We ran r²SCAN+U on monoclinic Ag3CuO4 (No. 15) and found that its compression modulus is 93 GPa. We ran r2SCAN on monoclinic In2S3 (indium(III) sulfide) (No. 11) and found that its n-type DOS effective mass is 0.22 mₑ, its effective density of states in the conduction band at 300 K is 2.6e+18 cm⁻³, its ΔE to next CB is 0.41 eV, its hole effective mass m_p* is 1.8 mₑ, its density of states effective mass of holes is 6.5 mₑ and its N_v at 300 K is 4.2e+20 cm⁻³. When Sc2PtGe (P21/m) is calculated with r2SCAN, the density of states at the Fermi energy is 0.12 per eV per atom. When orthorhombic P3V4 (No. 63) is calculated with r2SCAN, the V 3d partial density of states at the Fermi level per eV per V atom is 0.89 and the P 3p partial density of states at the Fermi level per eV per P atom is 0.074. When V3PN (Cmcm) is calculated with r2SCAN, the single-crystal elastic constant C11 is 384 GPa, the single-crystal elastic constant C12 is 181 GPa, the single-crystal elastic constant C13 is 171 GPa, the single-crystal elastic constant C22 is 312 GPa, the single-crystal elastic constant C23 is 184 GPa and the single-crystal elastic constant C33 is 500 GPa. We ran r2SCAN on Ba4Sr3Ca (C2/m) and found that its net magnetization is 0.00 μ_B/atom. When antisite Bi on the Mo sublattice (Bi_{Mo}) in monoclinic Bi14Mo5O36 (No. 5) (Wyckoff position 4c at (0.16, 0.52, 0.9), growth conditions giving the defect its lowest formation energy) is calculated with r²SCAN with HSE06 band edges, the midgap formation energy is 1.58 eV. We ran GW (G0W0 from PBE) on Rh2O3(II)-type indium(III) oxide and found that its calculated E_gap is 1.87 eV. When In2O3 (phase not stated) is measured, the optical gap is 3.7 eV (direct). We ran r2SCAN on monoclinic As4Co2HfPd2Zr2 (No. 6) and found that its net magnetization is 0.00 μ_B/atom. We ran r2SCAN on monoclinic Ca4GaIr (No. 15) and found that its E_form is -0.39 eV atom⁻¹. We ran r2SCAN on orthorhombic GeSiTi (No. 63) and found that its C_abs/V of a small sphere in water (400–700 nm) is 8.6 μm²/μm³ and its C_abs/V of a small sphere in water (700–1350 nm) is 3.8 μm²/μm³. We ran r2SCAN on cubic F6Fr2Tc (No. 225) and found that its on-site magnetic moment m_Tc is 1.72 μ_B and its on-site magnetic moment m_F is 0.07 μ_B. When full-Heusler Co2SnZr is calculated with r2SCAN, the frequency of the strongest Raman-active phonon is 192 1/cm. We ran r²SCAN+rVV10 on trigonal Br6MgRbY (No. 163) and found that its E_form is -1.96 eV atom⁻¹. We ran r²SCAN+U on ZnSnVF6 (P-31c) and found that its V 3d PDOS per atom integrated over occupied states is 3.4, its band center ε_3d − E_VBM of occupied V states is -0.73 eV, its F 2p PDOS per atom integrated over occupied states is 5.7 and its band center ε_2p − E_VBM of occupied F states is -6.43 eV. When triclinic Ag2AlAsS4 (No. 1) is calculated with PET-MAD-S 1.6 (machine-learned potential), the lowest zone-centre optic mode frequency (negative when imaginary) is 36.15 1/cm.